Crystal  Space group  Method  Remark  Result  observed
tetragonal K2NiPuO6  #139  r2SCAN+U  -  E_above_hull 76 meV/atom; ρ 6.13 g cm⁻³; ΔE_f with SOC -2.046 eV per atom  -
Ba4Si3Br2  P21/c  r2SCAN+rVV10  -  E_above_hull 0.0 meV/atom; E_coh 4.17 eV per atom; ρ 4.60 g cm⁻³  -
MnSiO3  Pbcn  r2SCAN+U  -  E_above_hull 6 meV/atom; ρ 3.73 g cm⁻³  MnSiO3 (P-1): density 3.72 g/cm³ (298 K)
triclinic Mn5OF11  #1  r2SCAN+U  -  E_above_hull 63 meV/atom; ρ 3.65 g cm⁻³  -
MgMnO3  R-3  r2SCAN+U  -  E_above_hull 0.0 meV/atom; ρ 4.37 g cm⁻³  -
monoclinic Rb2Pu2VSe6  #12  r2SCAN+rVV10  -  E_above_hull 56 meV/atom; E_coh 4.26 eV per atom; ρ 5.81 g cm⁻³; ΔE_f with SOC -1.518 eV per atom  -
monoclinic Rb3CeBr6  #14  r2SCAN+U  -  E_above_hull 18 meV/atom; ρ 3.54 g cm⁻³  -
tetragonal BiMg30MnO32  #123  r2SCAN+U  -  E_above_hull 103 meV/atom; ρ 4.01 g cm⁻³; ΔE_f with SOC -2.853 eV per atom  -
Rb2NaTaS4  P-1  r2SCAN+rVV10  -  E_above_hull 0.0 meV/atom; E_coh 4.38 eV per atom; ρ 3.56 g cm⁻³; ΔE_f with SOC -1.448 eV per atom  -
tetragonal SrLaS2F  #129  r²SCAN  -  E_above_hull 122 meV/atom; E_coh 5.44 eV per atom; ρ 4.23 g cm⁻³  -
tetragonal Rb4U3NpO12  #139  r2SCAN+U  -  E_above_hull 12 meV/atom; ρ 7.57 g cm⁻³  -
rhombohedral Li7IrO6  #146  r²SCAN  -  E_above_hull 34 meV/atom; E_coh 4.28 eV per atom; ρ 4.48 g cm⁻³; ΔE_f with SOC -1.775 eV per atom  -
orthorhombic C3H7NO4  #33  r2SCAN+rVV10  -  E_above_hull 410 meV/atom; E_coh 4.16 eV per atom; ρ 1.55 g cm⁻³  -
monoclinic Cs3RbTl2I6  #12  r2SCAN+rVV10  -  E_above_hull 37 meV/atom; E_coh 2.77 eV per atom; ρ 4.59 g cm⁻³; ΔE_f with SOC -1.353 eV per atom  -
rhombohedral CaMgS2  #166  r²SCAN  -  E_above_hull 28 meV/atom; E_coh 4.47 eV per atom; ρ 2.63 g cm⁻³  -
monoclinic Ba2GeO4  #11  r²SCAN  -  E_above_hull 72 meV/atom; E_coh 5.41 eV per atom; ρ 5.41 g cm⁻³  Ba2GeO4 (orthorhombic, Pnma): density 5.71 g/cm³
RbMoCl6  Cm  r2SCAN+U+rVV10  -  E_above_hull 28 meV/atom; ρ 2.81 g cm⁻³  -
monoclinic Cr3Sb(PO4)4  #6  r2SCAN+U  -  E_above_hull 91 meV/atom; ρ 3.96 g cm⁻³; ΔE_f with SOC -2.290 eV per atom  -
rhombohedral MnPSe3  #148  r2SCAN+rVV10  -  E_above_hull 0.0 meV/atom; E_coh 3.53 eV per atom; ρ 4.58 g cm⁻³  -
AgUF6  R-3  r2SCAN+U  -  E_above_hull 9 meV/atom; ρ 5.41 g cm⁻³  -
NaGd(SO4)2  P21/m  r²SCAN  -  E_above_hull 0.0 meV/atom; E_coh 5.03 eV per atom; ρ 3.99 g cm⁻³  -
trigonal HoTmGeBr2  #156  r2SCAN+rVV10  4f levels left out  E_above_hull 0.0 meV/atom; ρ 6.76 g cm⁻³  -
C8H12Br2O4  P21/c  r2SCAN+rVV10  -  E_above_hull 206 meV/atom; E_coh 4.39 eV per atom; ρ 2.04 g cm⁻³  -
CaAg(SeO4)2  C2/m  r²SCAN  -  E_above_hull 34 meV/atom; E_coh 3.85 eV per atom; ρ 4.06 g cm⁻³  -
triclinic PaUTi2O8  #1  r2SCAN+U  -  E_above_hull 29 meV/atom; ρ 7.92 g cm⁻³  -
monoclinic CsTl2PuCl6  #14  r2SCAN+U  -  E_above_hull 28 meV/atom; ρ 4.66 g cm⁻³  -
Cd3ZnBr8  R-3m  r2SCAN+rVV10  -  E_above_hull 18 meV/atom; E_coh 2.48 eV per atom; ρ 5.17 g cm⁻³  -
monoclinic K2Ni(CO3)(PO4)  #11  r2SCAN+U  -  E_above_hull 62 meV/atom; ρ 2.79 g cm⁻³  -
orthorhombic LaAlTe3  #62  r2SCAN+rVV10  -  E_above_hull 78 meV/atom; E_coh 4.22 eV per atom; ρ 6.08 g cm⁻³; ΔE_f with SOC -1.120 eV per atom  -
trigonal TlNpMoO6  #163  r2SCAN+U  -  E_above_hull 153 meV/atom; ρ 6.74 g cm⁻³  -
Ra2CrNpO6  Fm-3m  r2SCAN+U  -  E_above_hull 0.0 meV/atom; ρ 9.38 g cm⁻³  -
triclinic Na4NiTeO6  #2  r2SCAN+U  -  E_above_hull 0.0 meV/atom; ρ 4.54 g cm⁻³; ΔE_f with SOC -1.707 eV per atom  -